Simulation summary

scattering in proportion to the density of states in r2SCAN with spin-orbit coupling predicts that tetragonal SrH<sub>2</sub> (P4/nmm) (temperature: 300, doping: 20) has a S (n-type, 10²⁰ cm⁻³, 300 K, τ ∝ 1/DOS) of -108 μV K⁻¹ and a Seebeck coefficient α at 300 K for 10²⁰ cm⁻³ hole doping with relaxation time τ ∝ 1/DOS of 114 μV K⁻¹.

scattering in proportion to the density of states in r2SCAN predicts that anti-ReO3 Cu<sub>3</sub>N (temperature: 300, doping: 20) has a S (n-type, 10²⁰ cm⁻³, 300 K, τ ∝ 1/DOS) of -66 μV K⁻¹ and a Seebeck coefficient α at 300 K for 10²⁰ cm⁻³ hole doping with relaxation time τ ∝ 1/DOS of 144 μV K⁻¹.